PBE+D4 run on cubic ordered Rb0.5K0.5MgF3 (space group Fm-3m, cubic) finished: energy of mixing ΔE_mix (reference states: KMgF3 and RbMgF3, both in space group Pm-3m) = 2.183 meV per atom